Calculations on V4GaGe (P4/mmm) with r²SCAN yield a density of electronic states g(E) within roughly 0.2 eV on either side of the Fermi level of 0.713 states/eV per atom.

Calculations on Fe2PtB2 (P4/mbm) with PBEsol+SOC yield a density of electronic states g(E) within roughly 0.2 eV on either side of the Fermi level of 0.711 states/eV per atom, a largest single-site spin moment (m_max) of 1.884 μB and a largest orbital moment magnitude on any atom of 0.027 μB.

Calculations on ScPt5In2 (I4/mmm) with r²SCAN yield a density of electronic states g(E) within roughly 0.2 eV on either side of the Fermi level of 0.265 states/eV per atom.

With r2SCAN+rVV10, we obtain for Fe2Sb3 (R-3c) (+1.5% (0001) biaxial strain, out-of-plane dimension fixed) a density of electronic states g(E) within roughly 0.2 eV on either side of the Fermi level of 0.656 states/eV per atom, a spin polarisation of the electronic states near the Fermi level of -27.83 % and a largest single-site spin moment (m_max) of 2.567 μB.

Calculations on an atomically thin sheet of Ge2Te3 (P-31m) (4 layers thick) with HSE yield a density of electronic states g(E) within roughly 0.2 eV on either side of the Fermi level of 0.295 states/eV per atom.

With HSE, we obtain for Cu3HgZn (C2/c) a density of electronic states g(E) within roughly 0.2 eV on either side of the Fermi level of 0.224 states/eV per atom.

Calculations on AgIn4 (R-3m) with rev-vdW-DF2 yield a density of electronic states g(E) within roughly 0.2 eV on either side of the Fermi level of 0.457 states/eV per atom.

Calculations on KMoCl6 (R-3) with r²SCAN yield a density of electronic states g(E) within roughly 0.2 eV on either side of the Fermi level of 0.638 states/eV per atom, a spin polarisation of the electronic states near the Fermi level of 100 % and a largest single-site spin moment (m_max) of 0.826 μB.

Calculations on the (10-10) CaY2Cu6 surface (P6/mmm) (film 6.3 angstroms in thickness) with HSE (remark: doubtful) yield a density of electronic states g(E) within roughly 0.2 eV on either side of the Fermi level of 0.589 states/eV per atom.

Calculations on RhRu7 (Fm-3m) (cell parameters taken from RhCo7) with LDA yield a density of electronic states g(E) within roughly 0.2 eV on either side of the Fermi level of 0.679 states/eV per atom.

Calculations on the (10-10) CeSn surface (P63/mmc) (film 11.3 angstroms in thickness) with GGA-PBEsol (remark: doubtful) yield a density of electronic states g(E) within roughly 0.2 eV on either side of the Fermi level of 6.851 states/eV per atom.

Calculations on Hf2Ti3Mn (R-3m) with AM05 yield a density of electronic states g(E) within roughly 0.2 eV on either side of the Fermi level of 1.330 states/eV per atom.